{"compound": "niobium nickel telluride NbNiTe₅", "space_group": "Cmcm", "method": "r2SCAN+rVV10, from the Fermi surface", "⟨ħω_p⟩ [eV]": 2.95}
{"compound": "Li₄Ni₃Sn₃Sb₂O₁₆", "space_group": "Cm", "method": "LDA+U, by the generalised Bloch theorem", "spin-spiral stabilisation energy relative to the most stable collinear order (generalised Bloch theorem) [meV per magnetic atom]": 0.6, "spin-spiral period from the generalized Bloch theorem [Å]": 8}
{"compound": "Zr5CSb3", "space_group": "P63/mcm", "method": "DFT-r2SCAN", "single-crystal elastic constant C11 [GPa]": 228, "single-crystal elastic constant C12 [GPa]": 86.7, "single-crystal elastic constant C13 [GPa]": 65.2, "single-crystal elastic constant C33 [GPa]": 220, "single-crystal elastic constant C44 [GPa]": 58.1}
{"compound": "Li₂PbGeSe₄", "space_group": "I4̄2m", "system": "Se(Pb)⁰, 32-atom supercell", "method": "vdW-DF-cx", "calculated largest energy gap near the Fermi level [eV]": 1.157, "calculated energy of the lowest unoccupied state relative to the highest occupied state [eV]": 1.157}
{"compound": "CoNi₂Al₂ intermetallic", "space_group": "R3̄m", "system": "(0001) facet, 9.7 Å slab", "method": "DFT-HSE06", "near-Fermi-level density of states (DOS, window half-width ≈ 0.2 eV) [states/eV per atom]": 0.250, "degree of spin polarisation around EF [%]": 4.61, "max. atomic spin moment ms [μ_B]": 1.721}
{"compound": "lanthanum rhodium iridium silicide La₂Rh₃IrSi₄", "space_group": "P4̄m2", "method": "DFT-r2SCAN", "product of resistivity and electron mean free path along the least favourable axis [×10⁻¹⁶ Ω m²]": 22.7}
{"compound": "Au₄GeBi₂S", "space_group": "I4̄2m", "system": "in the In₄GeBi₂S lattice", "method": "DFT-PBEsol", "near-Fermi-level density of states (DOS, window half-width ≈ 0.2 eV) [states/eV per atom]": 0.710}
{"compound": "Mg₆GeO₈", "space_group": "Fm3̄m", "system": "Mgᵢ, growth conditions most conducive to defect formation", "method": "r2SCAN with HSE06 band edges", "remark": "further charges may be stable", "defect formation energy with EF halfway between the VBM and CBM [eV]": 0.03}
{"compound": "MgInSn intermetallic", "space_group": "I4mm", "method": "DFT-r2SCAN", "closest Mg–Sn contact distance [Å]": 3.15, "closest Mg–In contact distance [Å]": 3.17}
{"compound": "ordered Hf₀.₅Zr₀.₅C", "space_group": "R3̄m", "method": "G0W0 from r2SCAN", "hot-electron lifetime at 2 eV (G0W0) [fs]": 18.8, "inelastic mean free path (IMFP) of 2 eV electrons from G₀W₀ [nm]": 18.3, "inelastic mean free path (IMFP) of 5 eV electrons from G₀W₀ [nm]": 3.0, "G0W0 hole lifetime at 2 eV [fs]": 14.0, "inelastic scattering length of holes at 2 eV in the G0W0 approximation [nm]": 6.1}
{"compound": "LiBe2AsH2", "space_group": "P21/m", "method": "r2SCAN shifted to the HSE06 gap", "direct-transition absorption onset at α = 1 × 10⁴ cm⁻¹ [eV]": 4.18, "calculated absorption onset energy minus bandgap [eV]": 0.63, "direct-transition absorption onset at α = 10 × 10⁴ cm⁻¹ [eV]": 4.28, "linear absorption coefficient (direct transitions, 589 nm) [per μm]": 0.00, "ideal solar cell efficiency η (thickness L = 0.5 μm, direct absorption) [%]": 0.0}
{"compound": "uranium disilicide", "space_group": "I4₁/amd", "method": "DFT-r2SCAN", "EFG Vzz (Si) [×10²¹ V/m²]": -2.59, "silicon electric field gradient (EFG) asymmetry parameter": 0.33}
{"compound": "vanadium hafnium niobium carbide VHf₂NbC₄", "space_group": "Cmmm", "method": "DFT-HSE06", "near-Fermi-level density of states (DOS, window half-width ≈ 0.2 eV) [states/eV per atom]": 0.314}
{"compound": "lanthanum platinum germanide La₃Pt₂Ge₂", "space_group": "Immm", "method": "PET-OMat-S (machine-learned potential)", "B0 [GPa]": 70}
{"compound": "barium palladium antimonide Ba₃Pd₂Sb₃", "space_group": "Cmcm", "method": "r2SCAN+rVV10", "unscreened Drude plasma energy [eV]": 2.82, "minimum Drude plasma frequency over polarization directions [eV]": 1.96, "lowest plasmon energy ħω_pl [eV]": 11.16, "percentage of solar radiation absorbed by an opaque slab [%]": 61, "VLT (10 nm film) [%]": 47, "spectral width of the indefinite-permittivity range [eV]": 0.00}
{"compound": "calcium manganese fluoride CaMn₂F₁₀", "space_group": "C2", "method": "DFT-HSE06", "calculated direct band gap [eV]": 4.05}